DFT results

| Compound | Symmetry | Case | Theory | Remark | Formation energy [eV per atom] |
|---|---|---|---|---|---|
| Cs2K2ZnAs2 | R-3m | - | TPSS | doubtful: it includes the strain energy of another functional's geometry | -0.44 |
| Fe2PtPd3Rh2 intermetallic | Pmmm, orthorhombic | - | PET-OMat-S (machine-learned potential) | - | -0.07 |
| Ag2BaSrSb2 (silver barium strontium antimonide) | P-4m2, tetragonal | - | DFT-PBEsol | - | -0.48 |
| Pt2CuGe4 (platinum copper germanide) | R-3m, rhombohedral | - | DFT-r2SCAN | - | -0.21 |
| Ti2PdAuGa4 intermetallic | Amm2, orthorhombic | - | DFT-r2SCAN | - | -0.42 |
| Ba5Ag2Ga | I4/mcm | - | DFT-r2SCAN | - | -0.24 |
| Cu2Au | I4/mmm | - | DFT-r2SCAN | - | -0.02 |
| BaAg2SiS4 | I-42m | - | DFT-r2SCAN | - | -1.07 |
| CuPdO2 (copper palladium oxide) | P2/m, monoclinic | - | r2SCAN+U | - | -0.74 |
| MgPdCuAu intermetallic | F-43m, cubic | - | DFT-r2SCAN | - | -0.40 |
| Sr3Fe2WO9 (strontium iron tungsten oxide) | C2/m, monoclinic | - | r2SCAN+U | - | -2.61 |
| Nb2Te3 (niobium telluride) | P2_1/m, monoclinic | - | DFT-r2SCAN | - | -0.52 |
| quadruple perovskite LaCu3Cr4O12 | - | - | r2SCAN+U | - | -1.97 |
| La3LuCo4Sn2 | Amm2 | - | PET-OMat-S (machine-learned potential) | - | -0.31 |
| CaSb10O10S6 | C2/c, monoclinic | - | DFT-r2SCAN | - | -1.17 |
| Ca2InPN4 | I-4, tetragonal | - | DFT-r2SCAN | - | -0.90 |
| Sc2Rh4ZnGe (scandium rhodium zinc germanide) | R-3m, rhombohedral | - | r2SCAN+rVV10 | - | -0.93 |
| ZnTa2Se6 (zinc tantalum selenide) | P4_2/mnm, tetragonal | - | WC | doubtful: it includes the strain energy of another functional's geometry | -0.49 |
| Pt3S2Se4 | P-3m1, trigonal | - | HSE06+D3(BJ) | doubtful: it relaxed to a cell whose proportions differ from the given one's by over 8% | -0.48 |
| Ta3C2As | P6_3/mmc, hexagonal | - | DFT-r2SCAN | - | -0.61 |
| Pb2MgSSe2 | Imm2, orthorhombic | - | DFT-PBEsol | - | -0.76 |
| Ir5Pt intermetallic | Cmmm, orthorhombic | - | DFT-r2SCAN | - | 0.05 |
| orthorhombic lanthanum indate | - | spin-restricted | DFT-r2SCAN | - | -2.80 |
| PaCl4F | I4/m, tetragonal | - | r2SCAN+rVV10 | - | -2.51 |
| Y3Mg3PtGa2 intermetallic | P-62m, hexagonal | - | DFT-r2SCAN | - | -0.73 |
| K2AgAl3F12 (potassium silver aluminum fluoride) | R-3m, rhombohedral | - | DFT-r2SCAN | - | -3.42 |
| Mn3Co intermetallic | Pmmn, orthorhombic | - | DFT-PBEsol | - | -0.09 |
| Y2PtGa3 intermetallic | Cm, monoclinic | - | DFT-r2SCAN | - | -0.96 |
| SrIrCu2 intermetallic | R-3m, rhombohedral | - | DFT-r2SCAN | - | -0.11 |
| La2Mn2O3Se2 | I4/mmm, tetragonal | - | DFT (LDA) | doubtful: it includes the strain energy of another functional's geometry | -2.26 |
| SrCo4Ge6 | I-42m | - | DFT-r2SCAN | - | -0.18 |
| KY(CO3)2 | C2/c | - | DFT-r2SCAN | - | -2.32 |